DFT results

Q: What does r2SCAN give for Zn10AgZr [Pmmm]?
A: The unit cell volume (12 atoms) is 185.6 Å³.

Task: estimate the r2SCAN result for Al7Cu16Zr6 [Fm-3m].
Answer: unit cell volume (Z = 4) 1672 Å³

Task: estimate the r2SCAN+SOC result for Pd2Nb [Immm].
Answer: unit cell volume 93.49 Å³ and number of formula units Z 2

Q: What does r2SCAN+rVV10 give for Pb6Ba3Te2Se7 [P-31m]?
A: The unit cell volume (Z = 1) is 584.8 Å³ and the volume per atom is 32.49 Å³.

Task: estimate the r2SCAN result for spinel Sc2ZnSe4.
Answer: unit cell volume (Z = 8) 1331 Å³ and volume per atom 23.76 Å³

Q: What does HSE06 give for PtNiNb4 [P4mm]?
A: The cell volume (Z = 1) is 97.23 Å³ and the volume per atom is 16.21 Å³.

Task: estimate the PBEsol result for Bi2Ge3O9 [P63/m].
Answer: unit cell volume (28 atoms) 417.5 Å³

Task: estimate the r2SCAN+rVV10 result for GaSb3Se4Te2 [R3m].
Answer: unit cell volume (hexagonal axes) 822.9 Å³ and number of atoms in the cell 30